{"compound": "Y4Ru2Ag", "space_group": "R-3m", "method": "r2SCAN", "unit cell volume (hexagonal axes, Z = 3) [Å³]": 485.0, "volume per atom [Å³]": 23.10}
{"compound": "trigonal Ba3 Mg1 O9 Ta2", "space_group": "No. 164", "method": "LAK", "unit cell volume (15 atoms) [Å³]": 210.0}
{"compound": "orthorhombic Fe5 Pt3", "space_group": "No. 65", "method": "PBEsol", "volume of the unit cell [Å³]": 207.4, "number of atoms in the cell": 16, "volume per atom [Å³]": 12.96}
{"compound": "monoclinic Al1 Ga1 In2 S1 Se1 Te2", "space_group": "No. 8", "method": "PET-OMat-S+D3(BJ) (machine-learned potential)", "volume of the unit cell [Å³]": 477.7, "number of atoms in the cell": 16}
{"compound": "CsY3Cu2Te6", "space_group": "C2/m", "method": "r2SCAN", "cell volume (24 atoms) [Å³]": 793.0}
{"compound": "hexagonal Sb4 Si3", "space_group": "No. 176", "method": "PBEsol", "cell volume V (14 atoms) [Å³]": 440.1}
{"compound": "cubic Ag1 Ni1 Ti2", "space_group": "No. 225", "method": "OFR2", "volume of the unit cell [Å³]": 240.5, "number of atoms in the cell": 16}
{"compound": "trigonal Al10 Ti1 W1", "space_group": "No. 149", "method": "r2SCAN", "volume of the conventional unit cell (12 atoms) [Å³]": 186.1}
{"compound": "W4NiGaC2", "space_group": "P-6m2", "method": "PBEsol", "volume of the conventional unit cell (Z = 1) [Å³]": 101.9}
{"compound": "monoclinic Cs1 K1 Li1 Sb1", "space_group": "No. 11", "method": "HSE06", "unit cell volume [Å³]": 312.6, "number of atoms in the cell": 8}
{"compound": "double perovskite Ba2HoTaO6", "method": "HSE06", "cell volume V [Å³]": 598.8, "number of atoms in the cell": 40}
{"compound": "tetragonal Mg2 Ni1 Rh1", "space_group": "No. 123", "method": "MACE-MPA-0 (machine-learned potential)", "cell volume (Z = 1) [Å³]": 59.10}
{"compound": "calcite CaCO3", "method": "r²SCAN, at 300 K with vibrations", "volume of the conventional unit cell (hexagonal axes, Z = 6) [Å³]": 371.7}
{"compound": "orthorhombic S1 Sn2 Te1", "space_group": "No. 26", "method": "PBEsol", "unit cell volume [Å³]": 222.9, "number of formula units Z": 2}
{"compound": "orthorhombic Cu2 O5 Sc2", "space_group": "No. 33", "method": "r²SCAN+U", "cell volume V (Z = 4) [Å³]": 403.6}
{"compound": "Cu2ZnSiTe4", "space_group": "Pmn21", "method": "r2SCAN", "unit cell volume (Z = 2) [Å³]": 425.3}
{"compound": "rhombohedral Ge1 N2 Zn1", "space_group": "No. 160", "method": "r2SCAN", "unit cell volume (hexagonal axes) [Å³]": 138.4, "number of formula units Z": 3}
{"compound": "rock-salt ScN", "space_group": "Fm-3m", "method": "r2SCAN", "unit cell volume (8 atoms) [Å³]": 91.01}
{"compound": "monoclinic Al5 Cu1 Ni2", "space_group": "No. 6", "method": "r2SCAN", "unit cell volume (8 atoms) [Å³]": 105.7}
{"compound": "orthorhombic Ca1 Fe1 O1 S1", "space_group": "No. 36", "method": "r2SCAN", "volume of the unit cell (Z = 4) [Å³]": 281.3}
{"compound": "tetragonal Cd1 Pb1 Se2", "space_group": "No. 123", "method": "PET-OMAD-S (machine-learned potential)", "unit cell volume (Z = 1) [Å³]": 102.0}
{"compound": "tetragonal B1 F4 Rb1", "space_group": "No. 121", "method": "r2SCAN", "volume of the conventional unit cell [Å³]": 211.3, "number of formula units Z": 2}
{"compound": "orthorhombic Ba4 O14 Zr5", "space_group": "No. 65", "method": "r2SCAN", "volume of the conventional unit cell [Å³]": 676.7, "number of formula units Z": 2, "volume per atom [Å³]": 14.71}
{"compound": "rock-salt InN", "space_group": "Fm-3m", "method": "GFN1-xTB (tight binding)", "volume of the unit cell (Z = 4) [Å³]": 114.8}
{"compound": "In2AlAs3", "space_group": "P3m1", "method": "PBEsol", "cell volume (6 atoms) [Å³]": 158.2, "volume per atom [Å³]": 26.36}
{"compound": "tetragonal Ge1 Mo1 Si7 W3", "space_group": "No. 99", "method": "r2SCAN", "unit cell volume (12 atoms) [Å³]": 163.3}
{"compound": "trigonal Ba2 La3 Nb2 O15 Ti2", "space_group": "No. 165", "method": "r2SCAN", "unit-cell volume [Å³]": 643.7, "number of formula units Z": 2}
{"compound": "rhombohedral La1 S2 Sc1", "space_group": "No. 166", "method": "PBEsol", "unit-cell volume (hexagonal axes) [Å³]": 245.6, "number of formula units Z": 3}
{"compound": "tetragonal Al2 Mo5 Rh1", "space_group": "No. 115", "method": "r2SCAN", "unit cell volume [Å³]": 120.0, "number of formula units Z": 1}
{"compound": "Mn2PtNi3", "space_group": "P2/m", "method": "MACE-MPA-0 (machine-learned potential)", "cell volume V [Å³]": 76.58, "number of formula units Z": 1, "volume per atom [Å³]": 12.76}
{"compound": "orthorhombic Cu2 S4 Sn1 Zn1", "space_group": "No. 42", "method": "PET-MAD-S 1.6 (machine-learned potential)", "conventional cell volume [Å³]": 635.6, "number of formula units Z": 4, "volume per atom [Å³]": 19.86}
{"compound": "monoclinic B2 Na2 S5", "space_group": "No. 15", "method": "PBE", "conventional cell volume (36 atoms) [Å³]": 947.5, "volume per atom [Å³]": 26.32}